Simulation summary

Calculations on Zn5SSe3Te (space group Imm2) with Stillinger-Weber (force field) yield a compression modulus of 77 GPa.

With r²SCAN+rVV10, we obtain for sodium mercury zinc arsenide (Na2HgZnAs2) (space group P2_1/m) a compression modulus of 50 GPa.